Simulation summary

r2SCAN+rVV10 gives cubic Ge(110) covered by orthorhombic Ba3P4(010) a work of separation of 1.12 J m⁻², a shortest nearest-neighbor distance across the interface of 2.39 Å and an interface dipole of -1.79 eV.

r2SCAN+rVV10 gives Pm-3m NdHg(100) on C2/m Ga2O3(100) (remark: this method failed a lab check: work of separation) a work of separation of 2.06 J m⁻².